DFT results

When V2Fe3Si in P6_3/mmc, No. 194 is calculated with r2SCAN meta-GGA, the elastic shear modulus is 112 GPa, the E is 270 GPa, the Poisson's ratio σ is 0.21, the mass per unit volume is 6.81 g/cm³, the bulk modulus under hydrostatic loading is 156 GPa and the universal anisotropy is 0.47.
We ran r2SCAN meta-GGA on Ca2Os3Rh in P6_3/mmc, No. 194 and found that its mass per unit volume is 11.77 g/cm³, its signed distance to the hull of all other phases (positive above) is 84 meV atom⁻¹, its cohesive energy (E_coh) is 5.71 eV atom⁻¹ and its density of states at the Fermi energy is 0.86 per eV per atom.
We ran r2SCAN+rVV10 on PtP2(110) grown on ZnSiAs2(110), fit 2 and found that its work of separation W_sep is 1.74 J/m², its shortest film–substrate distance is 2.29 Å and its potential step due to the interface dipole is 0.214 eV.
When Sc8Ag2Sn in C2/m, No. 12 is calculated with r2SCAN meta-GGA, the calculated VBM–CBM gap is 0.00 eV.
When Ag5Co2F12 in C2/m is calculated with r2SCAN+U, the b-axis hole effective mass is 1.6 m_e and the valence-band hole effective mass at an angle of 23° to the reciprocal axis c* is 36 m_e.
When silver potassium nitrate in P2_1/c, No. 14 is calculated with r2SCAN+SOC, the bandgap (r2SCAN, SOC included) is 2.78 eV.
We ran HSE12 on XeC2O4F2 in C2/m, No. 12 (-3% isotropic strain within the (100) plane) and found that its calculated VBM–CBM gap is 5.29 eV.
When ZnGa2Se2S2 in P-42m, No. 111 is calculated with r2SCAN+rVV10, the magnetization M is 0.00 μ_B/atom.